First-principles data

DFT-r2SCAN run on Ru2Ir (No. 8) finished: Drude plasma frequency = 7.59 eV, square root of the mean-square Fermi velocity = 6.22 ×10⁵ m/s, electrical resistivity times electron MFP = 5.62 ×10⁻¹⁶ Ω m², minimum unscreened plasma frequency = 6.94 eV, ħω_p (max) = 8.04 eV, ρλ product along the best axis = 5.05 ×10⁻¹⁶ Ω m²
r2SCAN+rVV10 run on LaSnBi3 (No. 57) finished: Drude plasma frequency = 4.00 eV, square root of the mean-square Fermi velocity = 7.13 ×10⁵ m/s, electrical resistivity times electron MFP = 25.2 ×10⁻¹⁶ Ω m², minimum unscreened plasma frequency = 1.41 eV, ħω_p (max) = 5.26 eV, ρλ product along the best axis = 15.5 ×10⁻¹⁶ Ω m²
DFT-r2SCAN run on YIrAl (No. 57) finished: Drude plasma frequency = 3.51 eV, square root of the mean-square Fermi velocity = 4.02 ×10⁵ m/s, electrical resistivity times electron MFP = 17.7 ×10⁻¹⁶ Ω m², minimum unscreened plasma frequency = 2.08 eV, ħω_p (max) = 4.47 eV, ρλ product along the best axis = 11.8 ×10⁻¹⁶ Ω m²
DFT-r2SCAN run on Ti3CoRh2 (P4/mmm) finished: Drude plasma frequency = 3.99 eV, square root of the mean-square Fermi velocity = 3.08 ×10⁵ m/s, electrical resistivity times electron MFP = 10.2 ×10⁻¹⁶ Ω m², minimum unscreened plasma frequency = 2.67 eV, ħω_p (max) = 4.50 eV, ρλ product along the best axis = 7.86 ×10⁻¹⁶ Ω m²